According to PBEsol+U, on the crystal relaxed again in that, with a U of 3.5 eV on Fe, perovskite FeYO3 (remark: the highest of several in any direction) has a wavenumber of the LO mode at the zone centre of 627 cm⁻¹.